At the DFT-PBEsol level, Tl2ZnF4 in I4/mmm shows an elastic constant C$_{12}$ of 33.31 GPa, an elastic constant C$_{13}$ of 33.10 GPa, an elastic constant C$_{33}$ of 66.05 GPa, an elastic constant C$_{44}$ of 0.87 GPa and a Hill-averaged Poisson ratio of 0.424.

According to DFT-PBEsol, FeAu$_{2}$Cu in P4/mmm, tetragonal has an elastic constant C$_{12}$ of 153.5 GPa, an elastic constant C$_{13}$ of 162.7 GPa, an elastic constant C$_{33}$ of 190.7 GPa, an elastic constant C$_{44}$ of 85.53 GPa, a largest on-site spin moment of 2.898 μ_B and a Hill-averaged Poisson ratio of 0.387.